Computed values

[r2SCAN meta-GGA] Ti3GeO8 (space group C222): energy of formation = -2.9 eV/atom